Calculated properties

[r2SCAN] Li2BaW2O8 (P-3, no. 147): mass density = 4.76 g/cm^3, decomposition energy ΔEd (compound minus competing phases) = 44 meV per atom, cohesive energy of the solid = 5.96 eV atom⁻¹
[PBE] LiBaAs (P63/mmc, no. 194): mass density = 4.41 g/cm^3, decomposition energy ΔEd (compound minus competing phases) = -66 meV per atom, cohesive energy of the solid = 3.16 eV atom⁻¹
[r2SCAN] ZnInPS (I212121, no. 24): mass density = 4.44 g/cm^3, decomposition energy ΔEd (compound minus competing phases) = 66 meV per atom, cohesive energy of the solid = 3.17 eV atom⁻¹
[PBEsol] K4Sc3Ti2S10 (C2/m, no. 12): mass density = 2.75 g/cm^3, electronic density of states at the Fermi level N(EF) = 0.24 per eV per atom
[r2SCAN+rVV10] Pb3TiO6 (R3, no. 146): mass density = 9.34 g/cm^3, decomposition energy ΔEd (compound minus competing phases) = 47 meV per atom, cohesive energy of the solid = 4.93 eV atom⁻¹
[r2SCAN] Hg2Pd3TiSe6 (P-3m1): mass density = 8.03 g/cm^3, decomposition energy ΔEd (compound minus competing phases) = 11 meV per atom, cohesive energy of the solid = 3.33 eV atom⁻¹, electronic density of states at the Fermi level N(EF) = 0.11 per eV per atom
[r2SCAN+rVV10] NaLi2AlF6 (P21), no spin: mass density = 3.08 g/cm^3, cohesive energy of the solid = 4.81 eV atom⁻¹
[r2SCAN] ScCo2In (Fm-3m, no. 225): mass density = 7.48 g/cm^3, decomposition energy ΔEd (compound minus competing phases) = 58 meV per atom, cohesive energy of the solid = 4.19 eV atom⁻¹, electronic density of states at the Fermi level N(EF) = 0.55 per eV per atom
[PBE] magnesium hafnate (MgHfO3) (Pnma, no. 62): mass density = 7.20 g/cm^3, decomposition energy ΔEd (compound minus competing phases) = 87 meV per atom, cohesive energy of the solid = 6.52 eV atom⁻¹
[r2SCAN] Na4GaS3 (I-4): mass density = 2.31 g/cm^3, decomposition energy ΔEd (compound minus competing phases) = 138 meV per atom, cohesive energy of the solid = 3.07 eV atom⁻¹
[r2SCAN+rVV10] LiCa2PtN2 (Pmmm, no. 47): mass density = 5.32 g/cm^3, decomposition energy ΔEd (compound minus competing phases) = 16 meV per atom, cohesive energy of the solid = 4.45 eV atom⁻¹, electronic density of states at the Fermi level N(EF) = 0.14 per eV per atom
[r2SCAN] CsSb(PO4)2 (R-3, no. 148): mass density = 3.92 g/cm^3, decomposition energy ΔEd (compound minus competing phases) = -36 meV per atom, cohesive energy of the solid = 4.92 eV atom⁻¹